DFT results

With r²SCAN+rVV10, we obtain for EuRuB (space group P4/nmm) a ρ × λ (worst axis) of 112 ×10⁻¹⁶ Ω m² and a degree of transport spin polarisation of -13 %. With r2SCAN, we obtain for CaMgIn (space group P4/nmm) a ΔHf of -0.41 eV/atom. With r2SCAN, we obtain for CaPt6B2 (space group P6/mmm) a NN Pt–B separation of 2.13 Å and a NN Ca–Pt separation of 3.09 Å. With r2SCAN, we obtain for Sc6Te2S (space group C2/m) an electronic density of states N(EF) with SO coupling of 0.71 per eV per atom. With r²SCAN+rVV10, we obtain for C7H13ClOPdS (space group P-1) a Vzz at the O nucleus of -16.8 ×10²¹ V/m², an EFG asymmetry parameter η at the O site of 0.11, an unsigned quadrupole coupling constant (QCC) of O of 10.4 MHz, a highest NQR transition frequency for O of 3.12 MHz, a Vzz at the S nucleus of -17.4 ×10²¹ V/m² and an EFG asymmetry parameter η at the S site of 0.65. Calculations on Sc2HfGa2 (space group P4/mbm) with r2SCAN yield a bulk elastic modulus of 94 GPa. Calculations on V2CrGa (space group P4/mmm) with r²SCAN + spin-orbit coupling yield a μ_orb of V (spins ∥ c) of -0.023 μB and a V orbital moment for magnetization along the a axis of -0.026 μB. With HSE06 + spin-orbit coupling, we obtain for p-type conduction in Sr4MgRe2O12 (space group R-3m) a thermopower at 900 K for a doping level of 1e+18 cm⁻³ of 848 μV/K, a thermopower at 900 K for a doping level of 1e+19 cm⁻³ of 650 μV/K, a thermopower at 900 K for a doping level of 1e+20 cm⁻³ of 451 μV/K and a thermopower at 900 K for a doping level of 1e+21 cm⁻³ of 252 μV/K. With r²SCAN with HSE06 band edges, we obtain for N on S's site in α-AgSbS2 (space group C2/c) (site 8f at 0.14 0.15 0.7) a number of unpaired electrons in the +2 charge state of 1. Calculations on a Zr substitutional on Lu (Zr_Lu) in scheelite LuVO4 (in the growth limit that most favours this defect) with r²SCAN with HSE06 band edges (remark: further charges may be stable) yield an E_form at the VBM (q = +1) of -2.84 eV and an E_form at the VBM (q = 0) of 0.49 eV. Calculations on Sr8PtAg2 (space group C2/m) with r2SCAN yield a per-atom electron population of the occupied Pt(5d) states of 9.6, a mean energy of the filled platinum 5d states measured from the Fermi level of -3.18 eV, a per-atom electron population of the occupied Ag(4d) states of 9.9 and a mean energy of the filled silver 4d states measured from the Fermi level of -5.09 eV. With r²SCAN + spin-orbit coupling, we obtain for Ba2CaSnS4 (space group P2/m) an undoped electrical conductivity over relaxation time at 900 K of 0.00033 ×10¹⁸ per Ω m s. Calculations on a N substitutional on O (N_O) in laurionite-type Pb(OH)I with r²SCAN with HSE06 band edges yield a ZPL energy for electron capture by the 0 charge state of 2.79 eV, a Franck–Condon shift for electron capture at charge 0 of 0.62 eV, a mean phonon energy ħω for electron capture at q = 0 of 32 meV, a HR factor S, lower limit (e⁻ capture, charge state 0) of 19.5, a classical barrier for nonradiative electron capture in the 0 charge state of 1.90 eV and an Eem (radiative e⁻ capture, initial charge 0) of 2.17 eV. With r2SCAN, we obtain for Ho3GaS6 (space group Cmc21) (at 300 K) a lattice thermal conductivity along the a axis within a single 100 nm grain of 2.0 W/(m·K), a lattice thermal conductivity κL of an individual 100 nm crystallite along the b axis of 1.6 W/(m·K) and a lattice thermal conductivity along the c axis within a single 100 nm grain of 2.1 W/(m·K). Calculations on S vacancy in Cu2ZnSiTe3S (space group Cm) (in the growth that favours it most) with r²SCAN with HSE06 band edges yield an E_form at the VBM (q = 0) of 2.12 eV. Calculations on beta-GaS (space group P6_3/mmc) (temperature: 300, carriers: holes, doping: 19) with phonons at Γ and the response to a field (r²SCAN+rVV10) yield a static dielectric constant used in AMSET of 8.1 and an effective polar phonon energy of 44 meV. Calculations on H in an interstitial position (H_i) in ordered Mg0.5Cd0.5Se (space group P-4m2) with DD-RSH-CAM yield a (1+/1-) defect level above the top of the valence band of 2.32 eV and a (1+/1-) defect level below the bottom of the conduction band of 0.88 eV. With r²SCAN+rVV10, we obtain for Au2SnS3 (space group Cmc2_1) a hole DOS effective mass of 0.91 mₑ, a valence-band effective DOS at 300 K of 2.2e+19 cm^-3 and an E(VB) − E(VB−1) of 0.61 eV. Calculations on a S substitutional on O (S_O) in C6H3Cl2OTl (space group P2_1/c) (assuming phase equilibrium with the bulk decomposition products) with r²SCAN+rVV10 with HSE06 band edges (remark: Its formation energy is below zero at every Fermi level, so either the crystal takes up this defect in bulk, or a competing phase that would limit it isn't listed) yield an E_form at the VBM (q = 0) of -0.23 eV, an E_form at the VBM (q = -1) of 3.67 eV and an E_form at the VBM (q = -2) of 8.06 eV. With r²SCAN+rVV10, we obtain for I4/mmm Ba2HfS4 (001)/Fm-3m BaO (100) a work of separation of 0.466 J/m², a shortest interfacial contact distance of 2.54 Å and an interfacial dipole of 0.971 eV. With r²SCAN+U, we obtain for Na2Mn3Cl8 (space group R-3m) a Bader volume averaged over Na sites of 9.8 Å³, a Bader volume averaged over Mn sites of 11.4 Å³ and a Bader volume averaged over Cl sites of 31.3 Å³. Calculations on CaAg3Ga2 (space group P6/mmm) with r2SCAN yield an unscreened intraband plasma energy of 5.59 eV, a minimum principal-axis bare plasma energy ħω_p,min of 4.72 eV, a ħω of the lowest plasmon of 11.48 eV, a LSPR quality factor −ε′/ε″ (λ = 633 nm) of 0.62, a solar-weighted absorptance of an optically thick sample of 27 % and a luminous transmittance of a 10 nm thick film of 27 %. Calculations on Mg vacancy in Cu2MgO4 (space group I41/a) with r²SCAN with HSE06 band edges yield a number of unpaired electrons in the +2 charge state of 0.00, a number of unpaired electrons in the -1 charge state of 1 and a number of unpaired electrons in the -2 charge state of 0.00. Calculations on Pnma Sr3SiO (100) with a R-3c AlF3 (11-20) overlayer with r²SCAN+rVV10 with HSE06 band edges yield a valence band offset of AlF3 with respect to Sr3SiO of -8.22 eV and a conduction band offset of AlF3 with respect to Sr3SiO of 1.84 eV.